Computed values

Task: estimate the DFT (r2SCAN) result for ZrNi2Cu (Pmmn).
Answer: C_abs/V of a small sphere in water (400–700 nm) 13 μm²/μm³ and C_abs/V of a small sphere in water (700–1350 nm) 4.4 μm²/μm³

Task: estimate the DFT (r2SCAN) result for K3InF6 (P2_1/c).
Answer: formation energy relative to the convex hull 0.0 meV per atom, E_coh 4.02 eV atom⁻¹ and ρ_calc 3.26 g/cm³

Task: estimate the r2SCAN with HSE06 band edges result for a H interstitial defect in CaMgGe2O6 (C2/c) (in the growth environment that most promotes this defect).
Answer: energy of formation for net charge +1 with the electron chemical potential at the VBM -2.13 eV and energy of formation for net charge -1 with the electron chemical potential at the VBM 6.18 eV

Q: What does r2SCAN with hybrid band edges give for amorphous Sc0.9Lu0.1O1.5 on monolayer WS2 (remark: a learned potential made the glass; this method failed its lab check)?
A: The conduction band discontinuity ΔEc (positive if higher in Sc0.9Lu0.1O1.5) is 2.48 eV and the valence band discontinuity ΔEv (positive if higher in WS2) is 1.322 eV.

Task: estimate the r2SCAN+rVV10 result for Zr3Te (110)/SrTiO3 (100).
Answer: smallest cross-interface atomic separation 2.06 Å and interfacial dipole energy -0.32 eV

Task: estimate the DFT (PBEsol) result for Ag2TlBiCl6 (R3) (+3% biaxial (0001) strain at constant perpendicular cell length).
Answer: energy difference ΔE with respect to the unstrained lattice 9.139 meV per atom and average in-plane stress (tensile positive) 1.650 GPa

Task: estimate the DFT (PBEsol) result for ReRh2 (Cmcm) (at a pressure of 2.5 GPa).
Answer: lowest zone-center optical phonon frequency (negative if imaginary) 105.8 1/cm

Task: estimate the r2SCAN+rVV10 with HSE06 band edges result for Ru(0001) on Ga2O3(100) (β-gallia structure).
Answer: ΦBn 0.61 eV

Q: What does MS-B86bl give for ZnNi5 (P6/mmm)?
A: The DOS within ~0.2 eV of EF is 0.987 states/eV per atom, the spin polarisation near the Fermi level is -57.89 % and the maximum spin magnetic moment on a single atom is 0.654 μ_B.

Q: What does PBEsol+DMFT give for Cr2MoSe4Te2 (P3m1) (remark: not the ground state)?
A: The largest local d moment surviving at long times in the paramagnet is 0.532 μ_B, the largest instantaneous d-electron local moment is 2.162 μ_B and the m*/m_band is 1.563.

Q: What does r2SCAN+rVV10 give for BaGdCuSe3 (Cmcm)?
A: The Néel temperature is 1.2 K, the magnetic transition temperature (MFA) is 3.3 K, the TCW is -4.6 K, the magnon bandwidth is 0.24 meV and the maximum magnon velocity is 0.15 km/s.

Q: What does r2SCAN with spin–orbit coupling give for CaB8O11(OH)4 (P2_1)?
A: The hole-band spin splitting is 0.00 meV and the conduction-band spin splitting Δc is 0.00 meV.

Q: What does DFT (r2SCAN) give for Mg2TaPt9 (P4/mmm)?
A: The worst-axis ρ0λ is 15.5 ×10⁻¹⁶ Ω m².

Q: What does DFT (r2SCAN) give for NaYP2O7 (P2_1) (remark: signs depend on the cell's orientation)?
A: The e14 coefficient is 0.17 C/m2, the e16 coefficient is -0.08 C/m2, the e21 coefficient is -0.26 C/m2, the e22 coefficient is -0.39 C/m2, the e23 coefficient is 0.39 C/m2 and the e25 coefficient is 0.08 C/m2.

Q: What does DFT (r2SCAN) give for ordered Zr0.5Ti0.5Sb (P2_1) (remark: metallic, and in good metals electrons carry most of the heat)?
A: The B/G is 1.88, the vl is 4.99 km/s, the speed of sound (transverse waves) is 2.78 km/s, the average speed of sound is 3.10 km/s, the ΘD is 333 K and the minimum phonon thermal conductivity is 0.76 W/m-K.

Task: estimate the r2SCAN+rVV10 result for RaSeCl (Immm).
Answer: electron band mass 0.40 m0